DFT results

| Crystal | Symmetry | Theory | Result |
|---|---|---|---|
| CaPb2O2Br2 | C2/m | r2SCAN+rVV10 | conventional cell volume (Z = 2) 332.8 Å³ |
| Sc2TiSiO7 | Cm | MACE-MPA-0 (machine-learned potential) | conventional cell volume (22 atoms) 278.4 Å³ |